Computed values

Calculations on Sr2CrN3 (P-1) with r²SCAN shifted to the HSE06 gap yield a theoretical onset above band gap of 0.12 eV, an onset of direct absorption at 10 per μm of 2.36 eV, a direct absorption at 589 nm of 1.6 per μm and an efficiency of an ideal solar cell 0.5 μm thick by direct absorption of 20.0 %.
Calculations on Pr2PuN4 (Pbam) with r²SCAN shifted to the HSE06 gap (remark: 4f levels left out) yield a theoretical onset above band gap of 0.04 eV.
Calculations on KMnPuTe3 (P2_1/m) with r²SCAN+rVV10 shifted to the HSE06 gap yield a theoretical onset above band gap of 0.19 eV, an onset of direct absorption at 10 per μm of 2.30 eV, a direct absorption at 589 nm of 3.3 per μm and an efficiency of an ideal solar cell 0.5 μm thick by direct absorption of 20.4 %.
Calculations on Tl3CeAc2Se6 (C2/m) with r²SCAN+rVV10 shifted to the HSE06 gap yield a theoretical onset above band gap of 1.46 eV, an onset of direct absorption at 10 per μm of 4.44 eV, a direct absorption at 589 nm of 0.00 per μm and an efficiency of an ideal solar cell 0.5 μm thick by direct absorption of 2.8 %.
Calculations on Ca2MnCrO6 (P-1) with r²SCAN+U shifted to the HSE06 gap yield a theoretical onset above band gap of 0.09 eV, an onset of direct absorption at 10 per μm of 2.23 eV, a direct absorption at 589 nm of 3.8 per μm and an efficiency of an ideal solar cell 0.5 μm thick by direct absorption of 20.1 %.
With r²SCAN+rVV10 shifted to the HSE06 gap, we obtain for RbSnSeS2 (P-1) a theoretical onset above band gap of 0.48 eV, an onset of direct absorption at 10 per μm of 3.17 eV, a direct absorption at 589 nm of 0.00 per μm and an efficiency of an ideal solar cell 0.5 μm thick by direct absorption of 9.4 %.
With r²SCAN+U+rVV10 shifted to the HSE06 gap, we obtain for Co5FeO12 (C2/m) a theoretical onset above band gap of 0.22 eV, an onset of direct absorption at 10 per μm of 2.27 eV, a direct absorption at 589 nm of 0.00 per μm and an efficiency of an ideal solar cell 0.5 μm thick by direct absorption of 16.1 %.
With r²SCAN+rVV10 shifted to the HSE06 gap, we obtain for Ra2CaTe3 (P-3m1) a theoretical onset above band gap of 0.53 eV, an onset of direct absorption at 10 per μm of 3.02 eV, a direct absorption at 589 nm of 0.00 per μm and an efficiency of an ideal solar cell 0.5 μm thick by direct absorption of 4.8 %.
Calculations on Tl4Sm3ErS8 (R-3m) with r²SCAN+rVV10 shifted to the HSE06 gap (remark: 4f levels left out) yield a theoretical onset above band gap of 0.95 eV, an onset of direct absorption at 10 per μm of 3.75 eV, a direct absorption at 589 nm of 0.00 per μm and an efficiency of an ideal solar cell 0.5 μm thick by direct absorption of 2.9 %.
Calculations on K2BiPuS4 (P2/m) with r²SCAN+rVV10 shifted to the HSE06 gap yield a theoretical onset above band gap of 0.35 eV, an onset of direct absorption at 10 per μm of 4.04 eV, a direct absorption at 589 nm of 0.00 per μm and an efficiency of an ideal solar cell 0.5 μm thick by direct absorption of 5.7 %.
Calculations on BiAs3S6 (P2_1/m) with r²SCAN+rVV10 shifted to the HSE06 gap yield a theoretical onset above band gap of 0.29 eV, an onset of direct absorption at 10 per μm of 2.15 eV, a direct absorption at 589 nm of 8.5 per μm and an efficiency of an ideal solar cell 0.5 μm thick by direct absorption of 24.4 %.
With r²SCAN+rVV10 shifted to the HSE06 gap, we obtain for C32H28Cl2CuN4O2 (P-1) a theoretical onset above band gap of 0.45 eV, an onset of direct absorption at 10 per μm of 3.41 eV, a direct absorption at 589 nm of 0.00 per μm and an efficiency of an ideal solar cell 0.5 μm thick by direct absorption of 6.2 %.
With r²SCAN+rVV10 shifted to the HSE06 gap, we obtain for OsBrCl6 (C2/c) a theoretical onset above band gap of 0.04 eV, an onset of direct absorption at 10 per μm of 2.14 eV, a direct absorption at 589 nm of 4.9 per μm and an efficiency of an ideal solar cell 0.5 μm thick by direct absorption of 24.2 %.
Calculations on ordered Mg2Ge0.5Si0.5 (P4/mmm) with r²SCAN shifted to the HSE06 gap yield a theoretical onset above band gap of 1.81 eV, an onset of direct absorption at 10 per μm of 2.48 eV, a direct absorption at 589 nm of 0.16 per μm and an efficiency of an ideal solar cell 0.5 μm thick by direct absorption of 1.9 %.
Calculations on CsPuBS4 (P-1) with r²SCAN shifted to the HSE06 gap yield a theoretical onset above band gap of 0.06 eV, an onset of direct absorption at 10 per μm of 1.57 eV, a direct absorption at 589 nm of 11 per μm and an efficiency of an ideal solar cell 0.5 μm thick by direct absorption of 31.5 %.
With r²SCAN shifted to the HSE06 gap, we obtain for LiMnNpS4 (C2/c) a theoretical onset above band gap of 0.09 eV, an onset of direct absorption at 10 per μm of 1.16 eV, a direct absorption at 589 nm of 19 per μm and an efficiency of an ideal solar cell 0.5 μm thick by direct absorption of 27.1 %.
Calculations on Y2Se2S (C2/m) with r²SCAN+rVV10 shifted to the HSE06 gap yield a theoretical onset above band gap of 0.55 eV, an onset of direct absorption at 10 per μm of 3.18 eV, a direct absorption at 589 nm of 0.00 per μm and an efficiency of an ideal solar cell 0.5 μm thick by direct absorption of 7.0 %.
With r²SCAN+rVV10 shifted to the HSE06 gap, we obtain for ordered NaHg0.5Cd0.5Br3 (R3) a theoretical onset above band gap of 0.30 eV, an onset of direct absorption at 10 per μm of 3.31 eV, a direct absorption at 589 nm of 0.00 per μm and an efficiency of an ideal solar cell 0.5 μm thick by direct absorption of 7.7 %.
Calculations on ordered Cs1.5K0.5CuAs (Pm) with r²SCAN+rVV10 shifted to the HSE06 gap yield a theoretical onset above band gap of 0.15 eV, an onset of direct absorption at 10 per μm of 2.37 eV, a direct absorption at 589 nm of 2.5 per μm and an efficiency of an ideal solar cell 0.5 μm thick by direct absorption of 24.8 %.
With r²SCAN+rVV10 shifted to the HSE06 gap, we obtain for FrGd2CuS4 (Cmcm) a theoretical onset above band gap of 0.84 eV, an onset of direct absorption at 10 per μm of 3.27 eV, a direct absorption at 589 nm of 0.61 per μm and an efficiency of an ideal solar cell 0.5 μm thick by direct absorption of 13.1 %.
With r²SCAN+rVV10 shifted to the HSE06 gap, we obtain for LiTlUTe3 (Cmcm) a theoretical onset above band gap of 0.14 eV, an onset of direct absorption at 10 per μm of 1.94 eV, a direct absorption at 589 nm of 6.3 per μm and an efficiency of an ideal solar cell 0.5 μm thick by direct absorption of 26.4 %.
Calculations on K3CaCr2O8H (C2/m) with r²SCAN+U shifted to the HSE06 gap yield a theoretical onset above band gap of 0.04 eV, an onset of direct absorption at 10 per μm of 4.33 eV, a direct absorption at 589 nm of 0.00 per μm and an efficiency of an ideal solar cell 0.5 μm thick by direct absorption of 6.0 %.
With r²SCAN+U shifted to the HSE06 gap, we obtain for Mn3Sb(PO4)4 (Pm) a theoretical onset above band gap of 0.16 eV, an onset of direct absorption at 10 per μm of 1.47 eV, a direct absorption at 589 nm of 1.0 per μm and an efficiency of an ideal solar cell 0.5 μm thick by direct absorption of 25.2 %.
With r²SCAN+rVV10 shifted to the HSE06 gap, we obtain for LiIn2PaSe4 (P2/m) a theoretical onset above band gap of 0.81 eV, an onset of direct absorption at 10 per μm of 2.31 eV, a direct absorption at 589 nm of 5.4 per μm and an efficiency of an ideal solar cell 0.5 μm thick by direct absorption of 13.4 %.